{"compound": "α-Sm", "method": "PBE0", "remark": "perhaps far from converged in the k-mesh", "θ_Debye [K]": 190, "measured": "Debye temperature 169 K (low-temperature limit)"}